DFT results

trigonal AlSiS3 (P-31m, no. 162) by LDA => conventional cell volume (Z = 2) 187.9 Å³, volume per atom 18.79 Å³
monoclinic SrLa2ZnO5 (C2/m, no. 12) by r2SCAN => unit-cell volume 1113 Å³, number of atoms in the cell 72
tetragonal TbFe2Si2 (I4/mmm, no. 139) by PBEsol => unit-cell volume (Z = 2) 145.2 Å³
tetragonal Zr8Fe3Ni (P422, no. 89) by EAM (force field) (remark: doubtful: it relaxed to a cell whose proportions differ from the given one's by over 8%) => conventional cell volume 215.8 Å³, number of atoms in the cell 12, volume per atom 17.99 Å³
tetragonal W2Ge3 (I4/mmm, no. 139) by PBEsol => conventional cell volume (10 atoms) 149.7 Å³
Ti4FeIr2Cu (R-3m) by MACE-MPA-0 (machine-learned potential) => cell volume V (hexagonal axes, Z = 3) 350.2 Å³
trigonal CuTe2 (P-3m1, no. 164) by r²SCAN+rVV10 => unit cell volume (Z = 1) 69.75 Å³, volume per atom 23.25 Å³
cubic ordered Zr0.75Ti0.25O2 (P-43m, no. 215) by r2SCAN => unit-cell volume 131.1 Å³, number of atoms in the cell 12, volume per atom 10.93 Å³
tetragonal SrPtGe3 (I4mm, no. 107) by WC => unit cell volume 204.0 Å³, number of atoms in the cell 10
tetragonal La3Si6N11 (P4bm, no. 100) by r2SCAN => cell volume V 504.4 Å³, number of atoms in the cell 40
orthorhombic LiSc5Zr3N9 (Imm2, no. 44) by r2SCAN => conventional cell volume 413.6 Å³, number of formula units Z 2, volume per atom 11.49 Å³
Ni6Al (R-3) by PET-OMat-S (machine-learned potential) => unit cell volume (hexagonal axes) 233.8 Å³, number of atoms in the cell 21
monoclinic Y2HfS5 (C2/m, no. 12) by HSE06 => cell volume 415.8 Å³, number of formula units Z 2, volume per atom 25.99 Å³
tetragonal CrSnGe (I4mm, no. 107) by HSE06 => volume of the conventional unit cell (6 atoms) 95.56 Å³
tetragonal U5Ge3 (I4/mcm, no. 140) by r2SCAN => unit cell volume (Z = 4) 765.4 Å³
B4NP2Sb (Pmm2) by PBEsol => volume of the conventional unit cell (8 atoms) 91.42 Å³
tetragonal HfPtO4 (I41md, no. 109) by HSE06 => conventional cell volume (24 atoms) 279.1 Å³, volume per atom 11.63 Å³
HfCl4 (P2/c) by vdW-DF-cx => volume of the unit cell (10 atoms) 268.9 Å³, volume per atom 26.89 Å³
tetragonal Nb4Ru3PtSi8 (I-42m, no. 121) by r2SCAN => conventional cell volume (32 atoms) 480.7 Å³
tetragonal Ba3VSe5 (I4/mcm, no. 140) by MACE-MPA-0+D3(BJ) (machine-learned potential) => unit cell volume (Z = 4) 1048 Å³, volume per atom 29.10 Å³
trigonal Mo2Ge (P-31m, no. 162) by r2SCAN => unit cell volume (9 atoms) 167.6 Å³, volume per atom 18.62 Å³
Sc6CrIr5 (Immm) by PET-OMat-S (machine-learned potential) => unit-cell volume (Z = 2) 408.4 Å³
monoclinic ordered BeHg0.5Zn0.5Te2 (Cm, no. 8) by r2SCAN => unit cell volume (16 atoms) 434.0 Å³
hexagonal WPdGe (P-62m, no. 189) by PBE => cell volume (Z = 3) 138.8 Å³, volume per atom 15.42 Å³